Computed values

r²SCAN+rVV10 predicts that Mg2In2Se4S in P-3m1 has an average atomic basin volume of magnesium from Bader analysis of 6.1 Å^3, an average atomic basin volume of indium from Bader analysis of 20.4 Å^3, an average atomic basin volume of selenium from Bader analysis of 34.5 Å^3 and an average atomic basin volume of sulfur from Bader analysis of 32.6 Å^3.
r2SCAN meta-GGA gives NiCu3 in Pm-3m a 3d-projected local density of states at the Fermi level per eV per nickel atom of 0.62 and a 3d-projected local density of states at the Fermi level per eV per copper atom of 0.18.
r²SCAN + spin-orbit coupling gives hole-type charge carriers in rhombohedral K2Sn(NH2)6 in R-3, No. 148 (remark: The holes are so heavy that they may hop rather than move in bands, which the calculation assumes) a Seebeck coefficient α for a doping density of 1e+18/cm³ at 900 K of 838 μV/K, a Seebeck coefficient α for a doping density of 1e+19/cm³ at 900 K of 640 μV/K, a Seebeck coefficient α for a doping density of 1e+20/cm³ at 900 K of 441 μV/K and a Seebeck coefficient α for a doping density of 1e+21/cm³ at 900 K of 241 μV/K.
r2SCAN meta-GGA predicts that Ti4IrPt3Ge4 in P-43m has a Wulff-averaged surface energy of 1.85 J/m², a proportion of the equilibrium particle surface occupied by the dominant facet type of 57 %, an ECS flatness of 1, an elongation of the equilibrium crystal habit of 1, an equilibrium crystal shape (ECS) sphericity Ψ of 0.95 and a formation energy of a 5 nm nanoparticle of -0.662 eV per atom.